Calculated properties

CrCaP2O7 (P-1), element: Ca / a learned potential, harmonic, on a structure that the potential relaxed and DFT didn't / minimum optical mode frequency at Γ from a machine-learning force field (MLFF, imaginary modes negative): 69 cm-1 / ML-potential frequency of the top Gamma-point phonon excluding the LO shift: 1194 cm-1 / phonon ω_min over cell-doubling q (ML potential, < 0 if imaginary): 53 cm-1 / wavenumber of the largest imaginary mode from a machine-learned force field (written as negative, 0 if absent): 0 cm-1 / maximum phonon frequency (machine-learning potential): 1252 cm-1 / ⟨ω_ph⟩ (ML potential): 497 cm-1
HfGaScO5 (Pnma) / PET-MAD, harmonic, on a structure that the potential relaxed and DFT didn't / minimum optical mode frequency at Γ from a machine-learning force field (MLFF, imaginary modes negative): 52 cm-1 / ML-potential frequency of the top Gamma-point phonon excluding the LO shift: 755 cm-1 / phonon ω_min over cell-doubling q (ML potential, < 0 if imaginary): 30 cm-1 / wavenumber of the largest imaginary mode from a machine-learned force field (written as negative, 0 if absent): 0 cm-1 / maximum phonon frequency (machine-learning potential): 774 cm-1 / ⟨ω_ph⟩ (ML potential): 380 cm-1
Sn2MgY3 (Immm) / PET-OMat, harmonic, on a structure that the potential relaxed and DFT didn't / minimum optical mode frequency at Γ from a machine-learning force field (MLFF, imaginary modes negative): 69 cm-1 / ML-potential frequency of the top Gamma-point phonon excluding the LO shift: 255 cm-1 / phonon ω_min over cell-doubling q (ML potential, < 0 if imaginary): 39 cm-1 / wavenumber of the largest imaginary mode from a machine-learned force field (written as negative, 0 if absent): 0 cm-1 / maximum phonon frequency (machine-learning potential): 260 cm-1 / ⟨ω_ph⟩ (ML potential): 127 cm-1
RuCr2BaO6 (C2/m) / PET-OMat, harmonic, on a structure that the potential relaxed and DFT didn't / minimum optical mode frequency at Γ from a machine-learning force field (MLFF, imaginary modes negative): 78 cm-1 / ML-potential frequency of the top Gamma-point phonon excluding the LO shift: 599 cm-1 / phonon ω_min over cell-doubling q (ML potential, < 0 if imaginary): 48 cm-1 / wavenumber of the largest imaginary mode from a machine-learned force field (written as negative, 0 if absent): 0 cm-1 / maximum phonon frequency (machine-learning potential): 651 cm-1 / ⟨ω_ph⟩ (ML potential): 331 cm-1
TiMgSc2B4N2 (R-3m) / a learned potential, harmonic, on a structure that the potential relaxed and DFT didn't / minimum optical mode frequency at Γ from a machine-learning force field (MLFF, imaginary modes negative): 147 cm-1 / ML-potential frequency of the top Gamma-point phonon excluding the LO shift: 821 cm-1 / phonon ω_min over cell-doubling q (ML potential, < 0 if imaginary): 75 cm-1 / wavenumber of the largest imaginary mode from a machine-learned force field (written as negative, 0 if absent): 0 cm-1 / maximum phonon frequency (machine-learning potential): 832 cm-1 / ⟨ω_ph⟩ (ML potential): 471 cm-1